Calculated properties

With r2SCAN, we obtain for In$_{4}$GeS$_{3}$ (101) in I4/mmm (InS termination above InS and InS) an E$_{vac}$ − E$_{F}$ of 4.4 eV.

Calculations on AuAsS in Pca21 (+3% biaxial strain in the (001) plane) with r2SCAN+D3(BJ) yield an atomic volume of 23 Å^3/atom.

With TPSS, we obtain for Pt$_{2}$CuZn in P4/mmm an E$_{form}$ of -0.4 eV/atom.

Calculations on La4SnSi in P21/m with r2SCAN yield a total spin magnetic moment with spin-orbit coupling of 1.26 μB per formula unit.

Calculations on yttrium pyrogermanate in C2/m with CHGNet 0.3.0+D3(BJ) (machine-learned potential) yield a lowest optical phonon frequency at Γ (imaginary shown as negative) of 30.47 cm-1.

Calculations on Ca$_{2}$Ni$_{15}$Al$_{2}$ in R$\bar{3}$m with r2SCAN + spin-orbit coupling yield an anisotropy constant K of 0.42 MJ/m³, a magnetocrystalline anisotropy energy of 0.042 meV per magnetic atom, a magnetic anisotropy field H$_{K}$ of 3.7 T, a magnetic hardness parameter √(K/(μ₀M_s²)) of 2.53, a theoretical maximum energy product of 16 kJ/m³ and a net spin magnetization of 0.29 T.

Calculations on Mg$_{3}$CuAg$_{2}$ in P4/mmm with r2SCAN yield an average Bader volume of Mg of 6.1 Å³, an average Bader volume of Cu of 26.0 Å³ and an average Bader volume of Ag of 29.0 Å³.

With r2SCAN+rVV10, we obtain for Ca$_{2}$SnBi in P4/mmm an atomic volume of 29 Å^3/atom.

Calculations on holes in ThPtSn in F-43m with r2SCAN + spin-orbit coupling (remark: The undoped crystal's own electrons and holes change the coefficient by 10 μV/K or more up to 10¹⁸ per cm³ at 600 K and up to 10¹⁹ at 900 K, and the second set's often at heavier doping and lower temperature too. Those values hang on the gap, and on giving electrons and holes the same relaxation time. HSE06 gives these bands a gap of 0.95 eV) yield a thermopower S with 1e+18 carriers/cm³ at 600 K of 627 μV K⁻¹, a thermopower S with 1e+19 carriers/cm³ at 600 K of 469 μV K⁻¹, a thermopower S with 1e+20 carriers/cm³ at 600 K of 276 μV K⁻¹ and a thermopower S with 1e+21 carriers/cm³ at 600 K of 107 μV K⁻¹.

Calculations on Ag$_{3}$CdF$_{7}$ in Cm with r2SCAN yield a net magnetization of 0.2 μB per atom.

Calculations on Ca$_{5}$Pd$_{2}$Ga in I4/mcm with r2SCAN yield a minimum Pd–Pd interatomic distance of 2.73 Å, a shortest Ca–Pd distance of 3.01 Å and a shortest Ca–Ga distance of 3.29 Å.

With HSE06 fit to orders, we obtain for Na$_{2}$Mn$_{3}$SiO$_{6}$ in P$\bar{3}$1m (transition: Néel) a Curie-Weiss temperature from HSE06 energy mapping of -1646 K.

Calculations on a neutral vacancy on the Pd sublattice (VPd) in CaPd$_{2}$Ge$_{2}$ in I4/mmm (Pd-rich) with r2SCAN yield a formation energy before geometry optimization of 1.64 eV and a change in total magnetic moment of 0.0 μ_B.

With r2SCAN, we obtain for Ta2RuPt in P4/mmm an average Bader charge of Ta of 1.17 e, an average Bader charge of Ru of -0.78 e and an average Bader charge of Pt of -1.56 e.

With SevenNet-l3i5 (machine-learned potential), we obtain for ordered SrTe$_{0.25}$Se$_{0.75}$ in R$\bar{3}$m a lowest optical phonon frequency at Γ (imaginary shown as negative) of 49.50 cm-1.

With r2SCAN, we obtain for Ca$_{2}$YNi$_{6}$Zn$_{9}$ in P6/mmm a Re(ε) at 633 nm of -5.5 and an imaginary permittivity ε″ at 633 nm of 16.

With r2SCAN, we obtain for lithium tantalate in P$\bar{1}$ (at 300 K) a κ-weighted median phonon group velocity for transport along the least conductive direction of 2.1 km s⁻¹ and a median lifetime of heat-carrying phonons along the direction of lowest thermal conductivity of 9.5 ps.

With r2SCAN, we obtain for ordered SnSe$_{0.25}$S$_{0.75}$ in Pm a Kurtz–Perry effective second-harmonic generation coefficient d$_{KP}$ of 11.5 pm/V, a max. d$_{SHG}$ (all polarizations parallel) of 17.5 pm/V and a Miller's ratio of 0.006 pm/V.

Calculations on CaB$_{2}$HfO$_{6}$ in R$\bar{3}$c (-3.6% biaxial strain in the (0001) plane) with PBEsol yield a lowest optical phonon frequency at Γ (imaginary shown as negative) of 38.58 cm-1, a mean high-frequency relative permittivity of 3.430, a long-wavelength index of refraction (isotropic average) of 1.852 and an optical birefringence (extraordinary minus ordinary) of -0.090.

Calculations on Gd$_{2}$NiP$_{2}$ in P6$_{3}$/mmc with r2SCAN yield a bulk modulus B of 109 GPa.

With r2SCAN, we obtain for MoCo$_{3}$Ga$_{2}$ in P4/mmm a Néel transition temperature of 289 K and a magnetic transition temperature from mean-field theory (MFT) of 424 K.

Calculations on Zr$_{2}$NbSe$_{4}$ in C2/m with r2SCAN yield a resistivity × MFP, worst axis of 56.1 ×10⁻¹⁶ Ω m².

Calculations on FrEuBr$_{3}$ in Cmcm with HSE06 yield a computed smallest direct band-gap energy E$_{g}$,dir of 3.15 eV and a computed SOC-corrected band gap of 2.85 eV.

Calculations on Sr$_{2}$Pd$_{4}$AgSn$_{3}$ in P$\bar{4}$m2 with r2SCAN (remark: metallic, and in good metals electrons carry most of the heat) yield a longitudinal speed of sound of 3.58 km s⁻¹, a speed of sound (transverse waves) of 1.32 km s⁻¹, a mean sound speed of 1.50 km s⁻¹, a θ$_{Debye}$ of 158 K and a lower limit of lattice thermal conductivity of 0.43 W/m-K.

With vdW-DF2, we obtain for Mg on the Ti site (MgTi) in TiIr$_{4}$Zn$_{2}$Ga in P4/mmm (1 in 4) a DOS near E$_{F}$ (about ±0.4 eV) of 0.332 states/eV per atom.

Calculations on CaLa2Pd9 in R-3m with r2SCAN yield an interband contribution to ε$_{2}$ at 0.5 eV of 39, an interband contribution to ε$_{2}$ at 0.75 eV of 44, an interband contribution to ε$_{2}$ at 1 eV of 32, an interband contribution to ε$_{2}$ at 1.25 eV of 33, an interband contribution to ε$_{2}$ at 1.5 eV of 32 and an interband contribution to ε$_{2}$ at 2 eV of 19.

Calculations on Cu$_{3}$Sb(PO$_{4}$)$_{4}$ in Pm with HSE06 yield a computed smallest direct band-gap energy E$_{g}$,dir of 1.39 eV and a computed SOC-corrected band gap of 1.36 eV.

Calculations on AgInGa$_{4}$Te$_{8}$ in C2 (at 300 K) with r2SCAN+rVV10 yield a median MFP of heat-carrying phonons of 88 nm, a median phonon group velocity (heat-carrying modes) of 1.6 km s⁻¹ and a median phonon lifetime (heat-carrying modes) of 44 ps.

Calculations on the 119Sn Mössbauer spectrum of RhGaSn in F$\bar{4}$3m with r2SCAN yield a Sn Mössbauer shift δ (w.r.t. CaSnO$_{3}$ or SnO$_{2}$) of 1.68 mm/s and a tin quadrupole splitting Δ of 0.00 mm/s.

With PBEsol, we obtain for MnCo in P4/mmm a shear modulus of 166 GPa and a Young modulus of 402 GPa.

Calculations on Ir$_{3}$B$_{2}$ in Fdd2 with r2SCAN+SOC yield a DOS near E$_{F}$ (about ±0.2 eV) of 0.535 states/eV per atom.

With SevenNet-0 (machine-learned potential), we obtain for LiSeO$_{2}$F in P2$_{1}$/m (remark: doubtful: it relaxed to a cell whose proportions differ from the given one's by over 8%) an atomic volume of 15 Å^3/atom.